Computed values

When O replacing As in skutterudite IrAs$_3$ (at the defect's most favorable μ limit) is calculated with r2SCAN with HSE06 band edges, the defect formation enthalpy with the Fermi energy at midgap is 2.03 eV. When a vacant S site in orthorhombic Ba1 Cu1 S3 Sc1 (#63) (at (0, 0.37, 0.55), Wyckoff 8f, defect E$_{form}$ minimized over allowed chemical potentials) is calculated with r2SCAN with HSE06 band edges (remark: further charges may be stable), the defect formation enthalpy with the Fermi energy at midgap is 1.83 eV. When a vacant Sb site in rhombohedral Ge1 Sb2 Te4 (#160) (3a site at x = 0, y = 0, z = 0.57, growth conditions giving the lowest defect formation energy) is calculated with r2SCAN+rVV10 with HSE06 band edges (remark: Its formation energy is below zero at every Fermi level, so either the crystal takes up this defect in bulk, or a competing phase that would limit it isn't listed), the defect formation enthalpy with the Fermi energy at midgap is -0.94 eV. When a vacant S site in paracostibite (CoSbS) (at the defect's most favorable μ limit) is calculated with r2SCAN with HSE06 band edges (remark: further charges may be stable), the defect formation enthalpy with the Fermi energy at midgap is 2.50 eV. When Sb on Sn's site in Mg2SnGeN4 (Pmn21) (in equilibrium with the phases into which the crystal would decompose) is calculated with r2SCAN with HSE06 band edges (remark: further charges may be stable), the defect formation enthalpy with the Fermi energy at midgap is 0.29 eV. We ran r2SCAN with HSE06 band edges on Er replacing Na in tetragonal K1 Na1 O5 Sm1 Ta1 (#129) (at the defect's most favorable μ limit) (remark: further charges may be stable) and found that its defect formation enthalpy with the Fermi energy at midgap is -1.53 eV. We ran r2SCAN+rVV10 with HSE06 band edges on a vacant Se site in trigonal S1 Se1 W1 (#164) (at the defect's most favorable μ limit) and found that its defect formation enthalpy with the Fermi energy at midgap is 1.95 eV. When an O self-interstitial in TiO$_2$-II (at the defect's most favorable μ limit) is calculated with r2SCAN with HSE06 band edges, the defect formation enthalpy with the Fermi energy at midgap is 3.57 eV. When the Li interstitial in triclinic Ca2 O8 Se3 (#2) (at the defect's most favorable μ limit) is calculated with r2SCAN with HSE06 band edges (remark: further charges may be stable), the defect formation enthalpy with the Fermi energy at midgap is 1.20 eV. When C replacing O in monoclinic As1 Cu1 O4 (#12) (4i, frac. coords. 0.44 0 0.14, atomic μ fixed by the host's decomposition phases) is calculated with r2SCAN+rVV10 with HSE06 band edges (remark: further charges may be stable), the defect formation enthalpy with the Fermi energy at midgap is 5.71 eV. We ran r2SCAN+rVV10 with HSE06 band edges on the H interstitial in orthorhombic As4 Sn1 Sr3 (#62) (at the defect's most favorable μ limit) and found that its defect formation enthalpy with the Fermi energy at midgap is 1.23 eV. We ran r2SCAN with HSE06 band edges on Hf replacing Dy in cubic Dy2 O3 (#206) (Wyckoff 24d, x = 0.28, y = 0, z = 0.25, optimal growth conditions for forming this defect) and found that its defect formation enthalpy with the Fermi energy at midgap is -1.72 eV. When Si vacancy in FeSi2 (Cmce) (site 16g at 0.13 0.23 0.45, in the growth that favours it most) is calculated with r2SCAN with HSE06 band edges (remark: further charges may be stable), the defect formation enthalpy with the Fermi energy at midgap is 2.17 eV. When interstitial Cd in CdSO4·H2O (P21/c) (in the growth that favours it most) is calculated with r2SCAN with HSE06 band edges, the defect formation enthalpy with the Fermi energy at midgap is 1.70 eV. When La replacing Hg in tetragonal B1 Cu1 Hg2 S4 (#82) (2c position, (x, y, z) = (0, 0.5, 0.25), growth chemical potentials minimizing the defect's E$_{form}$) is calculated with r2SCAN with HSE06 band edges, the defect formation enthalpy with the Fermi energy at midgap is 1.10 eV. When Ni replacing vanadium in monoclinic Ca2 O7 V2 (#12) (at the defect's most favorable μ limit) is calculated with r2SCAN with HSE06 band edges, the defect formation enthalpy with the Fermi energy at midgap is 3.28 eV.